HSE06 hybrid DFT gives tetragonal Ti-Co-Cu-Al compound Ti<sub>4</sub>CoCu<sub>8</sub>Al<sub>3</sub> [P4/mmm] (P = 4 GPa) (remark: doubtful: the cell isn't fully relaxed) a density of states N(E) averaged over approximately E<sub>F</sub> ± 0.4 eV of 0.398 states/eV per atom, a spin polarization near E<sub>F</sub> of 7.02 % and a largest single-site spin moment (m<sub>max</sub>) of 2.320 Bohr magnetons.